DFT results

BaMnCoP2 in I-4m2, no. 119 by PBEsol+DMFT → largest lasting moment of a d shell in the paramagnet 0.484 μB, largest instantaneous moment of a d shell 1.996 μB, mass enhancement of the quasiparticles 1.420
tristrontium diarsenide in I-42d, no. 122 by r²SCAN+rVV10 → energy above hull 15 meV/atom, cohesive energy 3.73 eV/atom, density 4.29 g/cm³
Zr2Ti2GeSi in P4mm, no. 99 by r2SCAN → quadrupole coupling size (Ge) 3.56 MHz, highest NQR line (Ge) 0.594 MHz, field gradient Vzz (Si) -0.61 ×10²¹ V/m², field gradient's asymmetry (Si) 0.00
LaAu10Al2 in Fmmm, no. 69 by r2SCAN → reflectance (450 nm) 59 %, reflectance (550 nm) 68 %, reflectance (633 nm) 71 %, reflectance (650 nm) 71 %
Ti4AuSi4 in C2/m, no. 12 by r2SCAN → unscreened plasma energy of free electrons 2.76 eV, least unscreened plasma energy over polarisations 2.54 eV, lowest plasmon 18.10 eV, sunlight absorbed by an opaque piece 46 %, daylight through a 10 nm film 26 %, width of hyperbolic range 0.00 eV
SrRhAg in Imma, no. 74 by r2SCAN → field gradient Vzz (Sr) -0.70 ×10²¹ V/m², field gradient's asymmetry (Sr) 0.96, quadrupole coupling size (Sr) 5.19 MHz, highest NQR line (Sr) 0.797 MHz, field gradient Vzz (Rh) -5.33 ×10²¹ V/m², field gradient's asymmetry (Rh) 0.07
germanium-silicon-selenium glass (25 at.% Ge, 11 at.% Si and 64 at.% Se) by r²SCAN with HSE06's shift (remark: a learned potential made the glass) → refractive index at 1550 nm 2.437
LiCuInAlTe4 in I-4, no. 82, +3% [110] uniaxial strain by r2SCAN → calculated band gap 1.50 eV